Calculated properties

Crystal & Symmetry & Theory & Result \\
\hline
BeB7 & Ima2 & r2SCAN+rVV10 & unit cell volume (Z = 8) 478.1 Å³ \\
rhombohedral LiIrS2 & R-3m & r²SCAN & unit cell volume (hexagonal axes, Z = 3) 192.7 Å³ \\
hexagonal BaCu2Ga3 & P6/mmm & r²SCAN & volume of the conventional unit cell (Z = 1) 112.9 Å³ \\
tetragonal LuPO4 & P4/nbm & HSE06 & unit cell volume 126.1 Å³; number of atoms in the cell 12 \\
trigonal MgZn2O3 & P3m1 & PET-OMAD-S (machine-learned potential) & conventional cell volume (6 atoms) 71.05 Å³ \\
monoclinic In2GeSiO7 & Cm & PBEsol & conventional cell volume (22 atoms) 274.5 Å³ \\
MgSc3Pt2 & P4/mmm & r²SCAN & unit cell volume 115.8 Å³; number of atoms in the cell 6 \\
monoclinic Cd5HgS3TeSe2 & Cm & SevenNet-0 (machine-learned potential) & unit cell volume 699.7 Å³; number of atoms in the cell 24; volume per atom 29.16 Å³ \\
trigonal MnHfBr6 & P-31c & r2SCAN+U+rVV10 & cell volume 476.0 Å³; number of formula units Z 2 \\
monoclinic MgZnO2 & Cm & SevenNet-0 (machine-learned potential) & unit-cell volume (16 atoms) 197.2 Å³ \\
triclinic GaCrMoTe4 & P-1 & r2SCAN+rVV10 & cell volume V (56 atoms) 1569 Å³ \\
full-Heusler LuNi2Sn & - & LDA & conventional cell volume 241.9 Å³; number of atoms in the cell 16; volume per atom 15.12 Å³ \\
tetragonal V5Te4 & I4/m & PBEsol & cell volume 352.2 Å³; number of atoms in the cell 18 \\
trigonal PtTiNb2S8 & P3m1 & r2SCAN+D3(BJ) & unit cell volume 231.5 Å³; number of formula units Z 1; volume per atom 19.29 Å³ \\
Ti4PbSiC2 & P-6m2 & PET-OMAD-S (machine-learned potential) & volume of the unit cell (8 atoms) 111.3 Å³ \\
tetragonal TaTi4C5 & I4/m & PBEsol & volume of the conventional unit cell (20 atoms) 202.5 Å³ \\
tetragonal Cs2NaAgF6 & I4/mmm & PET-MAD-S 1.6 (machine-learned potential) & volume of the unit cell (Z = 2) 354.3 Å³ \\
cubic MgPtGe & F-43m & PBE & unit-cell volume 227.5 Å³; number of formula units Z 4 \\
Sr5La6Ta4O24 & C2/c & r²SCAN & unit cell volume (156 atoms) 2246 Å³ \\
Cd3Zn2Se5 & R3m & Stillinger-Weber (force field) & cell volume V (hexagonal axes, 30 atoms) 766.9 Å³ \\
orthorhombic GeO & Imm2 & rVV10 & unit-cell volume (8 atoms) 158.8 Å³ \\
tetragonal KNa2BrF2 & P4/mmm & r²SCAN & cell volume V 610.2 Å³; number of formula units Z 5; volume per atom 20.34 Å³ \\
orthorhombic CsPbCl3 & Pnma & r2SCAN+rVV10 & unit cell volume 691.4 Å³; number of formula units Z 4 \\
trigonal Sc2AlN3 & P-3m1 & r²SCAN & unit cell volume (6 atoms) 62.04 Å³ \\